DFT results

NOF3 (space group Cc) / HSE06 / theoretical band gap 7.6 eV
V2NaF6 (space group C2/m) / PBE+U / density 3.21 g/cm³
AlYN2 (space group P3m1) / PBE / electron effective mass 0.24 m_e
Sn2Ti5Se12 (space group C2/m) / r2SCAN+rVV10 / magnetic moment 0.0 μB/atom
BiCuNa2 (space group Cmcm) / r2SCAN / formation energy -0.3 eV/atom
AlRuTaTi (space group P4mm) / PBEsol / elastic constant C13 132.7 GPa / elastic constant C33 158.6 GPa / elastic constant C44 77.20 GPa / Drude plasma energy (mean over directions) 4.143 eV / Drude plasma energy (in the basal plane) 4.718 eV / Drude plasma energy (along c) 2.640 eV
filled skutterudite CeFe4P12 (space group Im-3), compare: mixture / LDA against the same mixture / energy in LDA above the mixture of its competing phases -108 meV per atom
TcCdI2Cl4 (space group P-1) / HSE06+D3 / formation energy -0.8 eV/atom
Sc2BSi2 (space group I4/mmm) / PBEsol / formation energy -0.1 eV/atom
SnBa2TeO6 (space group Fm-3m) / HSE06 / theoretical band gap 1.4 eV
Bi2Sr4O (space group I4/mmm) / r2SCAN+rVV10 / formation energy -1.7 eV/atom
TlCl (space group Fm-3m) / r2SCANh / formation energy -1.2 eV/atom [measured: TlCl (CsCl type, Pm-3m): formation enthalpy = -204 kJ/mol]
hcp Ni (space group P63/mmc), (0001) surface, 10.2 Å film / PBEsol (remark: doubtful) / magnetic moment 0.6 μB/atom
Pb2HfTiO6 (space group I4mm) / PBEsol / theoretical smallest direct gap 2.578 eV
CdI2-type CoI2 / r2SCAN+rVV10 / density 5.66 g/cm³ / cohesive energy 2.88 eV/atom [measured: density = 5.584 g/cm³ (alpha, 298 K), cohesive energy = 2.52 eV per atom (heats of formation)]
InCu (space group P4/nmm), on the lattice of TiCu / PBE / density of states within about 0.2 eV of the Fermi level 0.286 states/eV per atom / mean Fermi velocity 9.865 10⁵ m/s
B1 NaCl / GW (G0W0 from LDA) / theoretical smallest direct gap 8.081 eV [measured: band gap = 8.5 eV (NaCl type)]
Sc2CN (space group R-3m) / r2SCAN (remark: the magnetic order is undecided) / magnetic moment 0.1 μB/atom
KAu2I3 (space group C2/m) / r2SCAN+rVV10 / density 5.70 g/cm³ / cohesive energy 2.68 eV/atom
NbS3-I (space group P-1) / r2SCAN+rVV10 / density 4.09 g/cm³ / energy above competing phases 21 meV/atom / cohesive energy 4.95 eV/atom [measured: density = 4.143 g/cm³ (distorted ZrSe3 type)]
OsK2O4 (space group P-62m) / r2SCAN / largest atomic moment 0.62 μB / magnetisation 0.00 T / lead of parallel spins over the best other order -184 meV per magnetic atom
Mn2P3 (space group Pcca), double counting: fixed, kelvin: 600 / PBEsol+DMFT at 600 K with a fixed double counting / magnetic ions' share of the states at the poorer edge of the gap by DMFT, taken as 0 if there is no gap or a wide band sets it 0.0 %
rutile-type ZrO2 / r2SCAN / formation energy -3.7 eV/atom [measured: ZrO2 (phase not stated): formation enthalpy = -1098.2 kJ/mol]
Al2Ga2InSb5 (space group R3m), (11-20) face, slab thickness = 6.6 Å / PBE (remark: doubtful: the gap is so narrow that the bands may be crossed or inverted) / theoretical smallest direct gap 0.272 eV